Simulation summary

| formula | symmetry | case | functional | remark | magnetic moment per atom [μB per atom] | lab value |
|---|---|---|---|---|---|---|
| La₂FeScO₆ | No. 148 | uniaxial strain ∥ [0001]: +3% | DFT-PBE | doubtful: the cells may be in different spin or electronic states, so their differences needn't come from the stated change | 0.2 | - |
| Na₃TbTl₄ | No. 155 | - | DFT-r2SCAN | 4f moments left out | 0.0 | - |
| alpha-Hg₃S₂Cl₂ | - | - | DFT-r2SCAN | - | 0.0 | - |
| Mg₂Pt₂Zn | No. 139 | - | DFT-r2SCAN | - | 0.0 | - |
| Ti4GaN2H | P3m1 | - | DFT-PBEsol | - | 0.0 | - |
| niobyl phosphate | No. 129 | - | DFT-PBE | - | 0.0 | - |
| bismuth nickel manganese oxide | No. 146 | - | r2SCAN+U | - | 0.5 | Bi2NiMnO6 (monoclinic double perovskite, C2): saturation moment per atom = 0.41 μB (ceramic, 5 K, magnetic hysteresis loop) |
| ordered Cd₀.₅Zn₀.₅O₂H₂ | No. 9 | - | r2SCAN+D4 | - | 0.0 | - |